Computed values

crystal  symmetry  system  theory  Sommerfeld constant [mJ/(mol K²)]
HfTiSi  I4/mmm  -  PBEsol+DMFT  8.328
PtV2Te6  C2/m  two-dimensional crystal, 1 layer  PBEsol+DMFT  74.628
VRu8  I4/mmm  on the lattice of VNi8  PBEsol+DMFT  20.790
RhNi3Cu3  Cm  -  PBEsol+DMFT  49.567
cobalt monosilicide (CoSi)  Pnma  (1 0 0) face, 10.6 Å film  PBEsol+DMFT  11.924
YTiB4  Immm  -  PBEsol+DMFT  3.942
CuPtCo2O4  P2/c  2 + 2 superlattice  PBEsol+DMFT  3.792
TiTaAl4  Cmcm  -  PBEsol+DMFT  6.354
NiAgCu6  Pmm2  -1% biaxial strain in the (010) plane  PBEsol+DMFT  10.152
SnPdTe3Se  P3m1  +1.5% biaxial strain in the (0001) plane  PBEsol+DMFT  5.676
ZrCo2P2  P-3m1  -  PBEsol+DMFT  14.205
TaTi  P-3m1  2 + 2 superlattice  PBEsol+DMFT  8.192
Ni3AuSn2Sb  Cm  -  PBEsol+DMFT  8.883
CoNiAgCu  Pmm2  -  PBEsol+DMFT  113.76
CoPdZn2  P4/mmm  (1 1 0) face, 6.2 Å film  PBEsol+DMFT  26.780
Cr5Pb  Cmmm  on the lattice of V5Pb  PBEsol+DMFT  59.814
TaVB4  P6/mmm  -  PBEsol+DMFT  6.852
ScNi2In  Immm  -  PBEsol+DMFT  7.144
VCuGa2  P4/mmm  -  PBEsol+DMFT  3.808
V6W  R-3  on the lattice of Ta6W  PBEsol+DMFT  65.359
TaPd2  I4/mmm  -  PBEsol+DMFT  3.489
Ti2GaGe3  Amm2  +0.8% biaxial strain in the (001) plane  PBEsol+DMFT  5.106
CoAgAl2  P-3m1  -  PBEsol+DMFT  13.832
Mo2Ir3Au3  Pmmn  -  PBEsol+DMFT  12.864